Sm5MgBi3 [P63/mcm] by DFT (r2SCAN) => volume of the unit cell (Z = 2) 523.4 Å³
triclinic C₁₆H₁₄Cl₂N₄OZn [P-1] by r²SCAN+rVV10 => volume of the unit cell 814.7 Å³, number of atoms in the cell 76, volume per atom 10.72 Å³
rhombohedral Ga₇AlRh₈F₄₈ [R-3] by r²SCAN0 => volume of the unit cell (hexagonal axes, 192 atoms) 2202 Å³
rhombohedral ScIn₃O₆ [R3] by r²SCAN+rVV10 => volume of the unit cell (hexagonal axes) 371.8 Å³, number of atoms in the cell 30
tetragonal Ti₂VC₃ [I4/mmm] by DFT-LDA => volume of the unit cell (12 atoms) 111.3 Å³, volume per atom 9.277 Å³
monoclinic InSbTe₂ [C2/m] by DFT (r2SCAN) => volume of the unit cell 604.6 Å³, number of atoms in the cell 16
orthorhombic CoRh₂CuAl₈ [Cmmm] by DFT (PBE) => volume of the unit cell (Z = 2) 393.2 Å³
Ti3Al5 [Cmmm] by DFT (r2SCAN) => volume of the unit cell (16 atoms) 254.1 Å³